Computed values

SrCrO2 [P4/mmm], double counting: following, kelvin: 600; PBEsol+DMFT at 600 K; magnetic-ion share of the DMFT DOS at the gap edge where that share is smaller (0 if gapless or if a wide band sets the gap): 69 %
orthorhombic AgHF$_{3}$ [Pnma], double counting: following, kelvin: 600; PBEsol+DMFT at 600 K; magnetic-ion share of the DMFT DOS at the gap edge where that share is smaller (0 if gapless or if a wide band sets the gap): 66 %
hexagonal ThFe$_{3}$Ni$_{2}$ [P6/mmm], double counting: fixed, kelvin: 600; PBEsol+DMFT at 600 K with a fixed double counting; magnetic-ion share of the DMFT DOS at the gap edge where that share is smaller (0 if gapless or if a wide band sets the gap): 0.0 %
tetragonal NaNi$_{2}$Se$_{2}$ [I4/mmm], double counting: fixed, kelvin: 600; PBEsol+DMFT at 600 K with a fixed double counting; magnetic-ion share of the DMFT DOS at the gap edge where that share is smaller (0 if gapless or if a wide band sets the gap): 0.0 %